First-principles data

Task: estimate the HSE06 result for interstitial argon diffusion in titanium(IV) oxide [P4$_{2}$/mnm] (rutile, net charge 0) (remark: In r2SCAN a form with the displaced host atom further from the guest, or the host further rearranged, lies up to 0.3 eV below the lowest compact form).
Answer: migration barrier (along [0 0 1]) 1.00 eV

Q: What does HSE06 give for interstitial copper diffusion in hafnium(IV) oxide [Pca2$_{1}$] (polar orthorhombic, singly positive)?
A: The migration barrier (along [0 0 1]) is 1.16 eV.

Q: What does HSE06 give for diffusion of the Ca$_\text{Cd}$-V$_\text{Cd}$ complex in cadmium(II) telluride [F$\bar{4}$3m] (zinc-blende, doubly negative)?
A: The migration barrier (in all three dimensions) is 1.13 eV and the top of the highest hop in which the guest moves is 0.30 eV.

Q: What does CCSD(T) embedded in RPA+ give for Ni migration by the interstitial mechanism in C (diamond-cubic, charge 0)?
A: The migration barrier (in all three dimensions) is 0.25 eV.

Q: What does r2SCAN give for Ni migration by the interstitial mechanism in SnO2 (rutile, charge +2, unpaired electrons: 2) (remark: By the program's test, r2SCAN's top is a crossing of two electronic states, and not a smooth saddle; this method missed its lab check)?
A: The migration barrier (along [0 0 1]) is 0.88 eV.

Q: What does HSE06 give for In migration by the interstitial mechanism in ZnS [F-43m] (zinc-blende, charge +1)?
A: The migration barrier (in all three dimensions) is 0.33 eV.

Task: estimate the HSE06 on a learned potential's paths result for interstitial lead diffusion in lead zirconate titanate 50/50 [I4mm] (ion charge: 2, path: the easiest).
Answer: migration barrier 0.02 eV

Q: What does r2SCAN give for interstitial tantalum diffusion in zinc monoselenide (zinc-blende, doubly positive, unpaired electrons: 3) (remark: If the spin changes on the way, to 1 unpaired electrons, the barrier in r2SCAN could be as low as 1.30 eV; this method missed its lab check)?
A: The migration barrier (in all three dimensions) is 1.67 eV.

Q: What does RPA+ on HSE06's orbitals give for interstitial silver diffusion in boron nitride (zinc-blende, singly positive) (remark: this method missed its lab check)?
A: The migration barrier (in all three dimensions) is 1.42 eV.

Q: What does RPA+ on r2SCAN's orbitals give for interstitial tungsten diffusion in indium monophosphide (zinc-blende, singly positive, unpaired electrons: 1) (remark: The search reached its limit of time before it had tried every likely hop, so a lower path is likelier than usual; If the spin changes on the way, to 3 unpaired electrons, the barrier in r2SCAN could be as low as 0.95 eV; If the spin changes on the way, to 3 unpaired electrons, the barrier in HSE06 could be as low as 0.78 eV)?
A: The migration barrier (in all three dimensions) is 1.23 eV.

Q: What does r2SCAN on a learned potential's paths give for copper vacancy migration in stannite-type HgCu$_{2}$GeS$_{4}$ (ion charge: 1, path: the easiest)?
A: The migration barrier is 1.06 eV.

Q: What does r2SCAN+U on a learned potential's paths give for nickel vacancy migration in trinickel diborate kotoite (ion charge: 2, path: the easiest)?
A: The migration barrier is 1.73 eV.

Q: What does RPA+ on HSE06's orbitals give for diffusion of the Ga$_\text{Mg}$-V$_\text{Mg}$ complex in magnesium monoxide (rock-salt, singly negative) (remark: this method missed its lab check)?
A: The migration barrier (in all three dimensions) is 2.04 eV.

Q: What does CCSD(T) embedded in RPA+ give for oxygen vacancy migration in gallium sesquioxide (β-phase, doubly positive) (remark: not checked against measurements)?
A: The migration barrier (one hop, over the shortest distance, 2.61 Å) is 1.64 eV.

Task: estimate the r2SCAN on a learned potential's paths result for copper vacancy migration in CuBS$_{2}$ [I$\bar{4}$2d] (ion charge: 1, path: the easiest).
Answer: migration barrier 0.83 eV

Q: What does HSE06 give for calcium vacancy migration in burnt lime (rock-salt, doubly negative) (remark: not checked against measurements)?
A: The migration barrier (one hop, over the shortest distance, 3.39 Å) is 1.99 eV.

Task: estimate the r2SCAN result for diffusion of the Ta$_\text{W}$-V$_\text{W}$ complex in wolfram [Im$\bar{3}$m] (bcc).
Answer: migration barrier (in all three dimensions) 1.90 eV, top of the highest hop in which the guest moves 1.61 eV, activation energy of diffusion 5.58 eV, vacancy formation energy 3.67 eV and solute-vacancy binding energy (positive if they attract) -0.01 eV
In the lab, W (phase not stated) shows an activation energy of diffusion of 6.07 eV (for Ta, 1578 to 2648 K, tracer).

Q: What does CCSD(T) embedded in RPA+ give for N migration by the interstitial mechanism in Y3Al5O12 (garnet, charge -1) (remark: this method missed its lab check)?
A: The migration barrier (along [1 1 -1]) is 1.01 eV.

Q: What does HSE06 give for interstitial potassium diffusion in zirconium(IV) silicate [I4$_{1}$/amd] (zircon-type, singly positive)?
A: The migration barrier (along [0 0 1]) is 0.03 eV.

Task: estimate the RPA+ on HSE06's orbitals result for interstitial bromine diffusion in gallium monophosphide (zinc-blende, singly positive) (remark: not checked against measurements).
Answer: migration barrier (in all three dimensions) 1.07 eV

Q: What does RPA+ on HSE06's orbitals give for interstitial indium diffusion in carborundum (3C, triply positive) (remark: this method missed its lab check)?
A: The migration barrier (in all three dimensions) is 3.59 eV.

Task: estimate the HSE06 on a learned potential's paths result for nitrogen vacancy migration in B1 yttrium(III) nitride (ion charge: -3, path: the easiest).
Answer: migration barrier 2.54 eV

Task: estimate the HSE06 on a learned potential's paths result for lanthanum vacancy migration in zircon-type lanthanum orthovanadate (ion charge: 3, path: the easiest).
Answer: migration barrier 1.95 eV

Task: estimate the r2SCAN on a learned potential's paths result for Cd migration by the interstitial mechanism in Cd2OS [I-42d] (charge: 2, path: the easiest).
Answer: migration barrier 0.26 eV

Task: estimate the HSE06 result for Ni migration by the vacancy mechanism in BeO [P63mc] (wurtzite, on Be's site, paired with a vacancy of Be, charge -2, unpaired electrons: 2).
Answer: migration barrier (within the (0 0 1) plane) 1.81 eV and top of the highest hop in which the guest moves 0.48 eV

Q: What does HSE06 on a learned potential's paths give for interstitial zinc diffusion in RuZnO$_{4}$ [P2/c] (ion charge: 2, path: the easiest)?
A: The migration barrier is 0.44 eV.

Q: What does r2SCAN+rVV10 on a learned potential's paths give for interstitial cadmium diffusion in hexagonal cadmium(II) selenide (ion charge: 2, path: the easiest)?
A: The migration barrier is 0.35 eV.

Q: What does CCSD(T) embedded in RPA+ give for interstitial iron diffusion in tungsten(IV) sulfide (bulk 2H, net charge 0, unpaired electrons: 2) (remark: HSE06's gap at that k-point is only 0.33 eV in one structure, and the RPA is unsure at small gaps; The program warned of gap_may_close; The region's orbitals weren't clearly set apart from the rest in both structures, so the two regions may not be alike; It changes RPA+ by unusually much, and no larger region or basis confirmed that; The program warned of embedding_open_shell_cut, embedding_orbital_count_uncertain and gap_may_close; this method missed its lab check)?
A: The migration barrier (within the (0 0 1) plane) is 1.08 eV.

Q: What does HSE06 on a learned potential's paths give for O migration by the vacancy mechanism in Pb4ZrTi3O12 [I4mm] (charge: -2, path: the easiest)?
A: The migration barrier is 0.68 eV.

Task: estimate the r2SCAN result for interstitial silver diffusion in trisilicon tetranitride (β-phase, net charge 0, unpaired electrons: 1) (remark: this method missed its lab check).
Answer: migration barrier (along [0 0 1]) 0.09 eV

Q: What does HSE06 give for interstitial platinum diffusion in yttrium oxide fluoride [R$\bar{3}$m] (rhombohedral, net charge 0)?
A: The migration barrier (within the (0 0 1) plane) is 1.53 eV.

Task: estimate the HSE06 result for P migration by the interstitial mechanism in HfSiO4 [I41/amd] (zircon-type, charge +5) (remark: r2SCAN's barrier changed by -0.31 eV from the smaller supercell to the larger, so it may not be converged in the cell's size; In r2SCAN a form with the displaced host atom further from the guest, or the host further rearranged, lies up to 0.6 eV below the lowest compact form).
Answer: migration barrier (along [0 0 1]) 1.42 eV